Calculated properties

## Ge5SeS5 (space group P1)
PET-OMat-S (machine-learned potential) results
B_0: 31 GPa

## a-Al₂₀.₆Hf₉.₅La₈O₆₁.₉
r2SCAN+rVV10 results
remark: a learned potential made the glass
density (d): 5.772 g cm⁻³
elastic modulus (E): 127.133 GPa
average cation coordination: 5.616
average distance between bonded atoms: 2.096 Å
formation energy per atom (E_form): -3.485 eV atom⁻¹

## MgCa₂As₂ (space group Cmc2₁, no. 36)
r2SCAN+rVV10 results
B_0: 48 GPa

## BiAlMg₆ (space group Amm2, no. 38)
r2SCAN meta-GGA results
unscreened intraband plasma energy: 5.98 eV
lowest bare plasma energy over all polarisations: 5.62 eV
first (lowest) plasmon energy: 11.91 eV
plasmonic figure of merit −ε′/ε″ at 633 nm: 1.3
solar absorptance α_s (opaque): 18 %
visible transmittance T_vis at a film thickness of 10 nm: 15 %

## Mo₄GaTe₄Se₄ (space group F-43m, no. 216)
r2SCAN meta-GGA results
remark: the magnetic order is undecided
site magnetic moment (max.): 0.20 μ_B
μ_0M: 0.04 T
energy advantage of parallel spin alignment over the best alternative arrangement: 0.0 meV per magnetic atom

## RhSr₂N₂ (space group I4/mmm, no. 139)
r2SCAN meta-GGA results
main component V_zz of the EFG tensor at Sr: 2.82 ×10²¹ V/m²
Sr quadrupolar asymmetry parameter η_Q: 0.00
magnitude of the Sr quadrupole coupling constant: 20.8 MHz
highest nuclear quadrupole resonance frequency of strontium: 3.46 MHz
main component V_zz of the EFG tensor at Rh: -17.9 ×10²¹ V/m²
Rh quadrupolar asymmetry parameter η_Q: 0.00

## SnMnAgS₄ (space group Imma, no. 74), 300 K
r2SCAN meta-GGA results
frequency at 50% cumulative lattice thermal conductivity for 100 nm grains: 45 cm⁻¹
frequency at 90% cumulative lattice thermal conductivity for 100 nm grains: 212 cm⁻¹

## PaHgBaCl₆ (space group P-31c, no. 163)
r2SCAN+rVV10 results
magnitude of the Pa spin magnetic moment with spin-orbit coupling: 0.86 μ_B
net μ_spin (SOC): 0.93 μB per formula unit